DFT results

PdVNb (space group P$\bar{1}$, triclinic); DFT-r2SCAN; ⟨V$_{Bader}$⟩(Nb) 15.8 Å3; ⟨V$_{Bader}$⟩(V) 12.6 Å3; ⟨V$_{Bader}$⟩(Pd) 17.6 Å3
Al$_{4}$La$_{5}$ (space group C2/m, monoclinic); DFT-r2SCAN; ⟨V$_{Bader}$⟩(La) 27.2 Å3; ⟨V$_{Bader}$⟩(Al) 29.8 Å3
Al2Si2O5(OH)4 (space group Cc); r2SCAN+rVV10; ⟨V$_{Bader}$⟩(Al) 3.2 Å3; ⟨V$_{Bader}$⟩(H) 2.4 Å3; ⟨V$_{Bader}$⟩(Si) 2.7 Å3; ⟨V$_{Bader}$⟩(O) 15.4 Å3
GaRhRuGe (space group F$\bar{4}$3m, cubic); DFT-r2SCAN; ⟨V$_{Bader}$⟩(Ru) 15.8 Å3; ⟨V$_{Bader}$⟩(Rh) 15.7 Å3; ⟨V$_{Bader}$⟩(Ga) 10.7 Å3; ⟨V$_{Bader}$⟩(Ge) 12.3 Å3
LaY2Se3 (space group Immm); r2SCAN+rVV10; ⟨V$_{Bader}$⟩(La) 22.8 Å3; ⟨V$_{Bader}$⟩(Y) 16.4 Å3; ⟨V$_{Bader}$⟩(Se) 31.7 Å3
Ga$_{2}$Ca$_{3}$ (space group C2/c, monoclinic); DFT-r2SCAN; ⟨V$_{Bader}$⟩(Ca) 16.9 Å3; ⟨V$_{Bader}$⟩(Ga) 42.5 Å3
ordered RaSe$_{0.8}$S$_{0.2}$ (space group Immm, orthorhombic); r2SCAN+rVV10; ⟨V$_{Bader}$⟩(Ra) 33.2 Å3; ⟨V$_{Bader}$⟩(Se) 44.9 Å3; ⟨V$_{Bader}$⟩(S) 40.7 Å3
LiCs$_{2}$PS$_{4}$ (space group Fddd, orthorhombic); r2SCAN+rVV10; ⟨V$_{Bader}$⟩(Cs) 39.3 Å3; ⟨V$_{Bader}$⟩(Li) 3.4 Å3; ⟨V$_{Bader}$⟩(P) 10.2 Å3; ⟨V$_{Bader}$⟩(S) 35.3 Å3
PdTlIO$_{6}$ (space group P312, trigonal); DFT-r2SCAN; ⟨V$_{Bader}$⟩(Tl) 31.4 Å3; ⟨V$_{Bader}$⟩(Pd) 11.3 Å3; ⟨V$_{Bader}$⟩(I) 8.9 Å3; ⟨V$_{Bader}$⟩(O) 14.8 Å3
Ir$_{6}$Sc$_{3}$Si$_{5}$ (space group Pmmn, orthorhombic); DFT-r2SCAN; ⟨V$_{Bader}$⟩(Sc) 10.1 Å3; ⟨V$_{Bader}$⟩(Ir) 21.2 Å3; ⟨V$_{Bader}$⟩(Si) 10.7 Å3
GdNpRu2 (space group P4/mmm); DFT-r2SCAN; ⟨V$_{Bader}$⟩(Gd) 17.2 Å3; ⟨V$_{Bader}$⟩(Np) 18.5 Å3; ⟨V$_{Bader}$⟩(Ru) 21.6 Å3
In$_{2}$BiTlI$_{6}$ (space group R3, rhombohedral); r2SCAN+rVV10; ⟨V$_{Bader}$⟩(Tl) 32.5 Å3; ⟨V$_{Bader}$⟩(Bi) 24.6 Å3; ⟨V$_{Bader}$⟩(In) 34.2 Å3; ⟨V$_{Bader}$⟩(I) 51.9 Å3